DFT results

Q: What does DFT-r2SCAN give for In2Ga3AlAs6 in P3m1, no. 156?
A: The unit-cell volume is 295.8 Å³ and the number of formula units Z is 1.

Task: estimate the rev-vdW-DF2 result for TaNi3 in Pm-3n.
Answer: volume of the conventional unit cell 99.16 Å³, number of atoms in the cell 8 and volume per atom 12.39 Å³